DFT results

Compound & Symmetry & Functional & Result \\
\hline
CuBa2O2F & R-3m, no. 166 & vdW-DF-cx & cell volume V (hexagonal axes) 387.2 Å³; number of atoms in the cell 18; volume per atom 21.51 Å³ \\
BaBiAlS4 (barium bismuth aluminum sulfide) & C2/m, no. 12 & PET-OMAD-S (machine-learned potential) & volume of the conventional unit cell 773.1 Å³; number of atoms in the cell 28; volume per atom 27.61 Å³ \\
C2H14F4O5SeZr & P-1, no. 2 & HSE06+D3(BJ) & unit cell volume 516.6 Å³; number of atoms in the cell 54 \\
Mg30NiMnO32 (magnesium nickel manganese oxide) & P4/mmm, no. 123 & r²SCAN+U & cell volume V 598.4 Å³; number of atoms in the cell 64 \\
CrPaAs2O8 & Cm, no. 8 & r²SCAN+U & unit-cell volume 316.8 Å³; number of atoms in the cell 24 \\
RbKCl2 & P4/mmm & PET-OMAD-S (machine-learned potential) & volume of the conventional unit cell 131.7 Å³; number of atoms in the cell 4 \\
gamma-tungsten oxide (W18O49) & - & r²SCAN+SOC & unit cell volume 881.3 Å³; number of atoms in the cell 67 \\
SrNi3B (strontium nickel boride) & Imma, no. 74 & HSE & volume of the unit cell 294.1 Å³; number of atoms in the cell 20 \\
CrMoB8 (chromium molybdenum boride) & C2/m, no. 12 & GGA-PBEsol & cell volume V (20 atoms) 157.0 Å³ \\
Ru2Al3 & I4/mmm & HSE03 & unit cell volume 134.4 Å³; number of formula units Z 2; volume per atom 13.44 Å³ \\
intermetallic HfPt7 & Fm-3m, no. 225 & DFT-LDA & cell volume V 483.6 Å³; number of formula units Z 4 \\
LaNiMnGe2 & F222 & GGA-PBEsol & unit cell volume 350.8 Å³; number of formula units Z 4; volume per atom 17.54 Å³ \\
intermetallic Cu4Hg2Zn & R-3, no. 148 & r²SCAN & volume of the unit cell (hexagonal axes, 126 atoms) 1850 Å³; volume per atom 14.68 Å³ \\
YAl & Pm-3m & GGA-PBEsol & unit cell volume 45.29 Å³; number of atoms in the cell 2; volume per atom 22.65 Å³ \\
Zn3VSiN5 & P1 & r²SCAN & conventional cell volume (10 atoms) 109.7 Å³; volume per atom 10.97 Å³ \\
GaAl35As36 (gallium aluminum arsenide) & P-3m1, no. 164 & r²SCAN & cell volume V (72 atoms) 1304 Å³; volume per atom 18.11 Å³ \\
intermetallic Ba2Ir2Al7Sn & P2/m, no. 10 & HSE & conventional cell volume (12 atoms) 261.3 Å³ \\
Cs2RbH3 (cesium rubidium hydride) & P-3m1, no. 164 & GGA-PBEsol & volume of the unit cell 148.0 Å³; number of formula units Z 1 \\
ZrTa8S (zirconium tantalum sulfide) & P4/nmm, no. 129 & r²SCAN & unit-cell volume 365.8 Å³; number of atoms in the cell 20 \\
IGZO & R3m, no. 160 & SevenNet-0 (machine-learned potential) & unit cell volume (hexagonal axes) 255.3 Å³; number of formula units Z 3; volume per atom 12.16 Å³ \\
intermetallic Ba2ZnPb & Fm-3m, no. 225 & GGA-PBEsol & conventional cell volume 567.6 Å³; number of formula units Z 4; volume per atom 35.47 Å³ \\
La2OSeS & Pmn21 & SevenNet-l3i5 (machine-learned potential) & unit-cell volume (Z = 4) 488.1 Å³ \\
potassium hydroxide & P21/c, no. 14 & r²SCAN+rVV10 & unit-cell volume 158.8 Å³; number of formula units Z 4 \\
LaHfRh2 & P4/mmm & DFT-LDA & cell volume V (Z = 1) 74.92 Å³; volume per atom 18.73 Å³ \\